Computed values

* amorphous Ge26Ag7Se45Te22: r²SCAN+rVV10 (remark: a learned potential made the glass) material density 5.03 g/cm^3
* SrZrF₆ (strontium zirconium fluoride) [Cmme], (310)-oriented surface: r2SCAN E_surf 0.6 J/m2
* Co-Ru-Ga compound CoRu₃Ga₄ [P4/mmm]: r2SCAN electron occupation of the 3d subshell per cobalt atom 8.0, occupied Co 3d band center relative to the Fermi level -1.65 eV, electron occupation of the 4d subshell per ruthenium atom 7.5, occupied Ru 4d band center relative to the Fermi level -2.10 eV, electron occupation of the 4s subshell per gallium atom 1.0, occupied Ga 4s band center relative to the Fermi level -7.54 eV
* KFePdF6 [P312]: HSE06 calculated min. direct gap 4.14 eV
* cinnabar-type HgSe [P3₂21]: r²SCAN+rVV10 11 component of the elastic stiffness tensor in Voigt notation 41.9 GPa, 12 component of the elastic stiffness tensor in Voigt notation 10.8 GPa, 13 component of the elastic stiffness tensor in Voigt notation 19.3 GPa, 33 component of the elastic stiffness tensor in Voigt notation 52.0 GPa, 44 component of the elastic stiffness tensor in Voigt notation 19.6 GPa, 14 component of the elastic stiffness tensor in Voigt notation 10.3 GPa
* Cr₂UO₆ (chromium uranium oxide) [P3̄1m], calculated at 300 K: r²SCAN+U median MFP of heat-carrying phonons 96 nm, median group velocity of heat-carrying phonons 3.3 km/s, median relaxation time τ of the heat carriers 25 ps
* Rb₂ScGaBr₆ (rubidium scandium gallium bromide) [R3̄]: r²SCAN+rVV10 electric field gradient Vzz at Rb 1.65 ×10²¹ V/m², asymmetry parameter of the electric field gradient at Rb 0.00, magnitude of e²qQ/h at the Rb site 5.32 MHz, Rb NQR frequency ν_NQR (highest line) 2.66 MHz, electric field gradient Vzz at Sc 0.28 ×10²¹ V/m², asymmetry parameter of the electric field gradient at Sc 0.00
* orthorhombic antiperovskite Ba₃SiO, hole-type charge carriers: r²SCAN+SOC (remark: The undoped crystal's own electrons and holes change the coefficient by 10 μV/K or more up to 10¹⁹ per cm³ at 600 K and up to 10²⁰ at 900 K, and the second set's often at heavier doping and lower temperature too. Those values, of which some even have their sign reversed, hang on the gap, and on giving electrons and holes the same relaxation time. r2SCAN usually makes a gap too narrow. HSE06 gives these bands a gap of 0.60 eV) thermopower at 900 K for a doping level of 1e+18 cm⁻³ -2 μV K⁻¹, thermopower at 900 K for a doping level of 1e+19 cm⁻³ 139 μV K⁻¹, thermopower at 900 K for a doping level of 1e+20 cm⁻³ 315 μV K⁻¹, thermopower at 900 K for a doping level of 1e+21 cm⁻³ 146 μV K⁻¹
* GeSeS [P21/c], N on S's site, in the growth that favours it most: r²SCAN+rVV10 with HSE06 band edges E_form at the VBM (q = +1) 2.57 eV, E_form at the VBM (q = 0) 2.98 eV, E_form at the VBM (q = -1) 3.87 eV
* Cs2AgAuTiS4 [C222], at 2 GPa: HSE06 calculated minimum direct energy gap 2.772 eV
* 4H-SiC [P63mc], P on C's site next to interstitial F: HSE06 association energy (positive = bound) for P_{C}⁺¹ + Fᵢ⁻¹ -> (P_{C}-Fᵢ)⁰ 0.69 eV
* β-Li₃TaO₄, tantalum antisite on the lithium site, site (0.04, 0.1, 0.13), multiplicity 8, Wyckoff letter f: DD-RSH-CAM (remark: further charges may be stable) (+4/+2) CTL above the VBM 5.05 eV, (+4/+2) CTL below the CBM 2.90 eV, (+2/+1) CTL above the VBM 5.44 eV, (+2/+1) CTL below the CBM 2.51 eV, (+1/0) CTL above the VBM 5.91 eV, (+1/0) CTL below the CBM 2.04 eV
* PrAgAl2 [R-3m]: r2SCAN shear modulus 42.5 GPa, E 109 GPa, lateral contraction ratio ν 0.28, D_calc 6.05 g/cm^3, bulk modulus 82.6 GPa, Ranganathan–Ostoja-Starzewski anisotropy index 0.12
* Ti-Mn compound Ti₇Mn₂ [C2/m], ε_biax = -1.6% in the (001) plane: r2SCAN maximum first-shell bond length around titanium 3.004 angstrom, strain perpendicular to the (001) plane 1.272 %
* CaPd2Ga [P63/mmc]: r2SCAN mean net atomic charge of Ca from Bader analysis 1.41 e, mean net atomic charge of Pd from Bader analysis -0.84 e, mean net atomic charge of Ga from Bader analysis 0.27 e
* I41/amd CaCrO4(100) on C2/m As2Te3(001): r²SCAN+rVV10 work of separation 0.27 J/m2, minimum atom–atom distance between film and substrate 2.83 angstrom, dipole potential step across the interface 0.53 eV
* Ni2Si [Pnma]: r2SCAN reflectivity at 450 nm 46 %, reflectivity at 550 nm 51 %, reflectivity at 633 nm 54 %, reflectivity at 650 nm 54 %
* Sr₃BO₅ [I4/mcm]: r2SCAN unscreened intraband plasma energy 1.38 eV, lowest bare plasma energy over all polarisations 0.99 eV, lowest bulk plasmon energy 1.43 eV, width Δ(ħω) of the transparency band above the plasmon 5.12 eV, percentage of solar radiation absorbed by an opaque slab 83 %, luminous transmittance T_lum for a 10 nm thin film 96 %
* Sr₂MnBr₆ (strontium manganese bromide) [P2₁/c]: HSE06 maximum absolute site-projected moment within Mn spheres 4.53 μ_B
* BiCrO₃ (bismuth chromium oxide) [C2/c], gap: HSE06, wavelength: 193, thickness: 500: r²SCAN+U with independent particles and HSE06's gap, at long wavelengths zero-frequency IPA refractive index n(0) 2.46, Δn(ω→0) in the IPA 0.046
* orthorhombic Ru₂Si₃, substitutional boron impurity at the silicon site, 8d site (0.18, 0.06, 0.59): r²SCAN with HSE06 band edges (0/−1) CTL above the VBM 0.00 eV, (0/−1) CTL below the CBM 1.09 eV
* Ti-Nb-Ir compound Ti₅NbIr₆ [Immm]: HSE06 formation energy from the elements -1.0 eV atom⁻¹
* TiNb14Pt [Cmmm]: r2SCAN mean net atomic charge of Ti from Bader analysis 0.91 e, mean net atomic charge of Nb from Bader analysis 0.08 e, mean net atomic charge of Pt from Bader analysis -1.96 e
* BeCdSeTe [I2₁2₁2₁]: PBEsol compression modulus 56 GPa
* Hf₄TiMoSi₄ (hafnium titanium molybdenum silicide) [P4/m]: PET-OMat-S (machine-learned potential) C44 128.5 GPa, maximum zone-centre phonon frequency ω_max of the modelled cell 447.0 cm-1, ΔH_mix relative to Hf₅MoSi₄ (P4/m) and Ti₅MoSi₄ (P4/m) -17.69 meV/atom, ν (Hill average) 0.225, aggregate compressional wave velocity VP 5.633 km/s, transverse sound velocity vt of the polycrystalline aggregate 3.354 km/s
* Sr₂IrO₄ (strontium iridium oxide) [I4₁/acd]: r2SCAN vibrational free energy F_vib at T = 50 K 51 meV/atom, vibrational free energy F_vib at T = 100 K 49 meV/atom, vibrational free energy F_vib at T = 200 K 35 meV/atom, vibrational free energy F_vib at T = 298 K 13 meV/atom, vibrational free energy F_vib at T = 600 K -94 meV/atom, vibrational free energy F_vib at T = 1000 K -293 meV/atom
* Ti₄AlC₂Te [P6̄m2], in the unit cell of Ti₄AlC₂Se: LDA calculated band-gap energy 0.0 eV
* Y-Rh-Zn compound Y₄Rh₂Zn [P4/mmm]: r2SCAN real part of the dielectric function at 633 nm -5.0, imaginary part of the dielectric function at 633 nm 10
* AgMgPO₄ [I4̄]: r2SCAN high-frequency edge of the phonon DOS 1110 cm-1, highest LO phonon frequency at Γ 1110 cm-1, centroid of the phonon DOS 438 cm-1, Debye temperature ΘD based on the mean phonon frequency ⟨ω⟩ 840 K, width of the widest forbidden frequency range between phonon bands 332 cm-1, vibrational energy at 0 K 81.5 meV/atom
* Y2Mg3Ni2 [Cmmm]: r2SCAN spectral width of the indefinite-permittivity range 0.00 eV, interband ε2 averaged over 800–2500 nm 42
* SrLa₄Al₄TiO₁₅ [Cmmm]: r2SCAN K/μ 1.51, speed of sound (longitudinal) 7.88 km/s, speed of sound (transverse waves) 4.68 km/s, average sound speed v_avg 5.18 km/s, ΘD 692 K, minimal lattice thermal conductivity (k_min) 1.9 W/m·K
* Y-Ag-Ga compound Y₄AgGa [P4/mmm]: PBEsol resistivity–mean free path product in the basal plane 11.72 10⁻¹⁶ Ω m², ρλ along the c-axis 37.04 10⁻¹⁶ Ω m², ν (Hill average) 0.284, aggregate compressional wave velocity VP 4.033 km/s, transverse sound velocity vt of the polycrystalline aggregate 2.216 km/s, Debye temperature (elastic) 249.4 K